- CeNiAs2 (P4/nmm): DFT-r2SCAN cell volume V (Z = 2) 154.7 Å³
- Rb2Zn3Cd5P2As4 (Fmm2): DFT-r2SCAN cell volume V 1589 Å³, number of formula units Z 4, volume per atom 24.82 Å³
- zincblende gallium phosphide: PET-MAD-S 1.6+D3(BJ) (machine-learned potential) cell volume V 159.4 Å³, number of atoms in the cell 8, volume per atom 19.92 Å³
- lead magnesium hydride (Pb2MgH6) (I4/mmm): PET-OMAD-S (machine-learned potential) cell volume V 209.2 Å³, number of formula units Z 2
- Al8CON6 (Pmn21): DFT-r2SCAN cell volume V 338.6 Å³, number of atoms in the cell 32, volume per atom 10.58 Å³
- AlY2BaO4N (I4/mcm): PBE0 cell volume V (36 atoms) 489.6 Å³, volume per atom 13.60 Å³
- scandium cobalt nickel boride (ScCoNi2B2) (Cccm): DFT-r2SCAN cell volume V (24 atoms) 244.7 Å³
- SnSiO4 (Cmmm): WC cell volume V 119.5 Å³, number of atoms in the cell 12
- zirconium tetrachloride (I-42m): DFT (LDA) cell volume V 276.3 Å³, number of atoms in the cell 10
- titanium carbide (Ti3C) (Immm): DFT (LDA) cell volume V 110.8 Å³, number of formula units Z 2
- NiPdGeSi (Pmn21): DFT-PBE cell volume V (Z = 2) 115.8 Å³, volume per atom 14.47 Å³
- AuAg intermetallic (Pmmn): EAM (force field) cell volume V (Z = 2) 67.44 Å³, volume per atom 16.86 Å³
- MnCoNiZn intermetallic (F-43m): MS-PBEl cell volume V 185.5 Å³, number of formula units Z 4, volume per atom 11.59 Å³
- niobium ruthenium germanide (NbRuGe) (Ima2): DFT-r2SCAN cell volume V 551.9 Å³, number of formula units Z 12
- Zr3AsTe3 (P63/m): r2SCAN+rVV10 cell volume V 402.4 Å³, number of atoms in the cell 14
- FrAu (Pm-3m): DFT-r2SCAN cell volume V 81.90 Å³, number of atoms in the cell 2
- PbGe3Si2N8 (Pm): MACE-MPA-0 (machine-learned potential) cell volume V 179.0 Å³, number of formula units Z 1
- η-Sn4Au (Ccce): PET-MAD-S 1.6 (machine-learned potential) cell volume V (Z = 4) 511.7 Å³, volume per atom 25.58 Å³
- Sn2RbCsI4Br2 (Pmc21): r2SCAN+rVV10 cell volume V (20 atoms) 839.0 Å³
- CaAs2P (P-1): r2SCAN+rVV10 cell volume V 175.8 Å³, number of atoms in the cell 8, volume per atom 21.98 Å³
- NiIn4 intermetallic (Im-3m): PET-OMat-S (machine-learned potential) cell volume V (10 atoms) 237.1 Å³
- CaTh2Sc intermetallic (Pmmn): DFT-r2SCAN cell volume V 2596 Å³, number of atoms in the cell 80, volume per atom 32.45 Å³
- Gd2SbO2 (I4/mmm): DFT-PBEsol cell volume V 195.8 Å³, number of formula units Z 2
- CsAg2Cl2I (P21/m): DFT-PBEsol cell volume V 380.0 Å³, number of formula units Z 2